Computed values

Calculations on Zn3Sb4O6F6 (I-43m) with r²SCAN yield a largest electrons' part of the Pockels coefficient of 0.48 pm/V and a refractive index of 1.863.
Calculations on Cu2AuPS4 (I-42m) with r²SCAN yield a largest electrons' part of the Pockels coefficient of 1.65 pm/V.